Computed values

CaZrN2 (space group R-3m, #166) was studied in GGA-PBEsol, where its unit cell volume (hexagonal axes) equals 155.9 Å³ and its number of atoms in the cell equals 12.

Bi(BF4)F2 (space group Cm, #8) was studied in r2SCAN+rVV10, where its unit cell volume equals 222.6 Å³ and its number of formula units Z equals 2.